r2SCAN+rVV10 gives Cl8Li2SrZr [P-1] a shortest Li–Cl bond length of 2.32 Å, a shortest Zr–Cl bond length of 2.44 Å and a shortest Sr–Cl bond length of 2.83 Å. DFT (r2SCAN) gives F6Hg2Pd [P42/mnm] a shortest Pd–F bond length of 2.16 Å and a shortest Hg–F bond length of 2.27 Å. DFT (r2SCAN) predicts that ordered Ba0.5Ca0.5PdAs [P-3m1] has a shortest Pd–As bond length of 2.48 Å, a shortest Ca–Pd bond length of 3.18 Å and a shortest Ba–As bond length of 3.45 Å. DFT (r2SCAN) predicts that Au2ZrAl [Fm-3m] has a shortest Au–Al bond length of 2.86 Å and a shortest Au–Zr bond length of 2.86 Å. DFT (r2SCAN) gives Na2Rh2NpS6 [C2/m] a shortest Rh–S bond length of 2.40 Å, a shortest Np–S bond length of 2.67 Å and a shortest Na–S bond length of 2.80 Å. DFT (r2SCAN) predicts that Cu4F5O [Pmn21] has a shortest Cu–O bond length of 1.90 Å and a shortest Cu–F bond length of 1.95 Å. r2SCAN+rVV10 predicts that Ba3Sb [Pnma] has a shortest Ba–Sb bond length of 3.54 Å. r2SCAN+rVV10 gives Br5ClK2Re [I4mm] a shortest Re–Cl bond length of 2.36 Å, a shortest Re–Br bond length of 2.50 Å and a shortest K–Br bond length of 3.60 Å.